Calculated properties

Q: What does DFT (r2SCAN) give for PtPdAgMg (space group Pmmm)?
A: The lowest zone-centre optic mode frequency (negative when imaginary) is 102.5 cm⁻¹, the EPC constant λ is 0.169 and the electronic mean free path ℓ at 300 K is 26.00 nm.

Q: What does DFT (r2SCAN) give for Cu2GeS2Se (space group Imm2) ((001) biaxial strain, ε = -0.5%)?
A: The lowest zone-centre optic mode frequency (negative when imaginary) is 68.33 cm⁻¹.

Q: What does EAM (force field) give for MoSi2-type Zr2Pd (space group I4/mmm)?
A: The lowest zone-centre optic mode frequency (negative when imaginary) is 144.5 cm⁻¹.

Task: estimate the PET-OMat-S (machine-learned potential) result for CaMgSb (space group I4/mmm).
Answer: lowest zone-centre optic mode frequency (negative when imaginary) 73.88 cm⁻¹

Q: What does PET-OMat-S (machine-learned potential) give for Sc3Pt2Sn3 (space group P-62m)?
A: The lowest zone-centre optic mode frequency (negative when imaginary) is 76.18 cm⁻¹.

Task: estimate the hybrid DFT (HSE06) result for SrLiSb (space group P-6m2) (lattice fixed to that of SrLiBi).
Answer: lowest zone-centre optic mode frequency (negative when imaginary) 76.87 cm⁻¹

Q: What does DFT (r2SCAN) give for NiAs-type MgTe (+1.5% biaxial strain parallel to (0001), zero out-of-plane strain)?
A: The lowest zone-centre optic mode frequency (negative when imaginary) is 89.22 cm⁻¹, the one-third of the trace of the high-frequency dielectric tensor is 7.598, the n_avg (long-wavelength limit, mean over directions) is 2.756 and the optical birefringence (extraordinary minus ordinary) is -0.001.

Q: What does DFT-PBEsol give for ordered NaBa0.5Sr0.5Sb (space group P-4m2)?
A: The lowest zone-centre optic mode frequency (negative when imaginary) is 53.33 cm⁻¹, the one-third of the trace of the high-frequency dielectric tensor is 6.958 and the n_avg (long-wavelength limit, mean over directions) is 2.638.